Simulation summary

[DFT (PBEsol)] GaBiTeO6 (space group P312): formation energy = -1.47 eV per atom